OFR2 predicts that delafossite silver aluminate (space group R-3m, no. 166) has a unit cell volume (hexagonal axes) of 131.5 Å³, a number of formula units Z of 3 and a volume per atom of 10.96 Å³. PBEsol gives BaEuRu2Ir2Ge4 (space group C222, no. 21) a unit cell volume (20 atoms) of 378.3 Å³. r2SCAN gives Sr2Ti2O5 (space group P4/mmm) a unit cell volume of 118.8 Å³, a number of atoms in the cell of 9 and a volume per atom of 13.20 Å³. rev-vdW-DF2 predicts that PdSiSe3 (space group P4/m, no. 83) has a unit cell volume of 485.6 Å³ and a number of formula units Z of 4.